isotropic Eliashberg theory in r2SCAN gives the magnesium hafnium boride Mg2HfB6 (space group P6/mmm) an isotropic Eliashberg Tc (r2SCAN) of 1.4 K.